DFT results

ZnSr2SbAs in Cmc21 was studied in r2SCAN, where its n (E ∥ a) equals 3.197, its refractive index for light polarized along the b axis equals 2.882 and its refractive index for polarisation parallel to the c-axis equals 2.945. Bi2CrO6 in Aea2 was studied in r2SCAN, where its static ε_r equals 72.2. Within HSE03, K2NiF4-type strontium orthotitanate (ε_[110] = +1.5%, uniaxial) is found to have a calculated E_g^dir of 3.337 eV. PdTi5 in Cmmm was studied in r²SCAN+rVV10, where its bulk modulus B equals 128 GPa. AuPd3Sr2Si4 in P-4m2 was studied in r2SCAN, where its imaginary part of the dielectric constant due to interband transitions at 3 eV equals 8.2 and its imaginary part of the dielectric constant due to interband transitions at 5 eV equals 5.9. Ir3Cr in Pm-3m was studied in LAK, where its calculated energy gap equals 0.00 eV. Within r²SCAN + SOC, electrons in NaZn2(HPO4)(PO4) in P-1 is found to have a Seebeck coefficient S at T = 900 K and doping concentration 1e+18 cm⁻³ of -551 uV/K, a Seebeck coefficient S at T = 900 K and doping concentration 1e+19 cm⁻³ of -354 uV/K and a Seebeck coefficient S at T = 900 K and doping concentration 1e+20 cm⁻³ of -170 uV/K. InKS2 in R-3m was studied in r2SCAN, where its abs(C_Q) for In equals 36.2 MHz, its highest In NQR frequency equals 6.04 MHz, its electric field gradient (EFG) V_zz at sulfur nuclei equals -3.48 ×10²¹ V/m², its EFG asymmetry parameter η at the S site equals 0.00, its abs(C_Q) for S equals 5.83 MHz and its highest S NQR frequency equals 2.92 MHz. ThY3SbO5 in Imm2 was studied in r2SCAN, where its calculated density equals 6.57 g/cc, its E_compound − E_competing phases equals 154 meV per atom and its cohesive energy of the solid equals 6.83 eV atom⁻¹. CeLi2KBr6 in R3 was studied in HSE06, where its largest magnitude of the magnetisation integrated over one Ce-centred atomic sphere equals 0.99 Bohr magnetons. the TaRhSr4O8 (010) surface in Cmmm (terminated by 2 O over 2 Sr, from the bulk band edges) was studied in HSE06, where its surface EA equals 0.31 eV. the monoclinic CuAl(11-2)/cubic TiPtSn(110) interface was studied in r²SCAN+rVV10 (remark: this method failed a lab check: work of separation), where its work of separation per unit area equals 2.76 J/m².